First-principles data

LaAu2Al3 [P6/mmm, No. 191] / r2SCAN / energy above the convex hull: 46 meV/atom / cohesive energy per atom: 4.30 eV/atom / total density of states (TDOS) at E_F: 0.28 per eV per atom / band value of the electronic specific heat coefficient: 3.96 mJ/(mol K²) / crystal density: 8.63 g/cm3 / energy of formation including the spin-orbit interaction: -0.732 eV/atom
Zr2Ta8Mn9 [I4/mmm], double counting: fixed, bands: r2scan, kelvin: 600 / r2SCAN+DMFT at 600 K with a fixed double counting / smaller of the magnetic-ion shares of the valence and conduction band edge states in DMFT, taken as 0 when no gap exists or a wide band sets it: 0.00 % / electronic heat capacity coefficient by DMFT: 44 mJ/(mol K²)
perovskite KMgF3 [Pm-3m] / PET-OMAD-S (machine-learned potential) / isotropically averaged linear thermal expansion coefficient (TEC) at 300 K: 18.64 ×10⁻⁶ K⁻¹ / macroscopic Grüneisen parameter at 300 K: 1.431 / C_p at 300 K: 110.80 J/(mol K) / S_298.15: 125.25 J/(mol K); vs experiment: Grüneisen parameter 1.6
a-Ge27As20Te53 / r2SCAN+rVV10 (remark: a learned potential made the glass) / vibrational contribution to the entropy at 300 K: 5.41 k_B per atom / zero-point energy: 22.2 meV/atom
Zr2V4Ga3N3 [C2/c, No. 15] / r2SCAN / energy above the convex hull: 0.0 meV/atom / cohesive energy per atom: 5.49 eV/atom / total density of states (TDOS) at E_F: 0.45 per eV per atom / band value of the electronic specific heat coefficient: 12.6 mJ/(mol K²) / crystal density: 6.90 g/cm3
BaAg2GeS4 [I222] / r2SCAN+rVV10, harmonic, at constant volume / harmonic phonon specific heat C_ph at 298 K using the r2SCAN functional: 184.8 J/(mol K)
PbRu2O6 [P-31m, No. 162] / PBEsol+DMFT / electronic specific-heat coefficient γ: 16.299 mJ/(mol K²)
La3Mg3IrIn2 [P-62m, No. 189] / r2SCAN / energy above the convex hull: 43 meV/atom / cohesive energy per atom: 3.74 eV/atom / total density of states (TDOS) at E_F: 1.03 per eV per atom / band value of the electronic specific heat coefficient: 21.87 mJ/(mol K²) / crystal density: 6.24 g/cm3 / energy of formation including the spin-orbit interaction: -0.534 eV/atom
Ag3Ga2Al4 [P-1, No. 2] / r2SCAN / energy above the convex hull: 82 meV/atom / cohesive energy per atom: 3.13 eV/atom / total density of states (TDOS) at E_F: 0.31 per eV per atom / band value of the electronic specific heat coefficient: 6.57 mJ/(mol K²) / crystal density: 6.34 g/cm3
V4Pd4AgAu3 [C2, No. 5] / PBEsol+DMFT / electronic specific-heat coefficient γ: 38.24 mJ/(mol K²)
Mg3Zr4 [P63/m, No. 176] / r2SCAN / energy above the convex hull: 54 meV/atom / cohesive energy per atom: 3.95 eV/atom / total density of states (TDOS) at E_F: 0.79 per eV per atom / band value of the electronic specific heat coefficient: 13.09 mJ/(mol K²) / crystal density: 4.58 g/cm3
CuNiV4O12 [C2] / r2SCAN, quasi-harmonic to first order, at constant pressure, with the electrons' part, if any / C_P (r²SCAN, T = 300 K): 329 J/(mol K)
RuCo2Ni [Cm, No. 8], (010) biaxial strain, ε_∥ = +4.5%, ε_⊥ = 0 / PBEsol+DMFT / electronic specific-heat coefficient γ: 50.68 mJ/(mol K²)
SmCoSi3 [I4mm, No. 107] / r2SCAN / energy above the convex hull: 0.0 meV/atom / total density of states (TDOS) at E_F: 0.32 per eV per atom / band value of the electronic specific heat coefficient: 3.80 mJ/(mol K²) / crystal density: 6.14 g/cm3
LaNiPdAs2 [P4/nmm, No. 129] / r2SCAN / energy above the convex hull: 0.0 meV/atom / cohesive energy per atom: 4.69 eV/atom / total density of states (TDOS) at E_F: 0.36 per eV per atom / band value of the electronic specific heat coefficient: 4.20 mJ/(mol K²) / crystal density: 8.27 g/cm3
TaRuCoGa [F-43m, No. 216], (111) biaxial strain, ε_∥ = +2%, ε_⊥ = 0 / PBEsol+DMFT / electronic specific-heat coefficient γ: 19.724 mJ/(mol K²)